| Crystal | Symmetry | Functional | r2SCAN resistivity of a square wire of width 8 nm at 300 K [μΩ-cm] |
|---|---|---|---|
| tetragonal Rb3Zn4As4Br | P4/mmm, No. 123 | r2SCAN | 31.0 |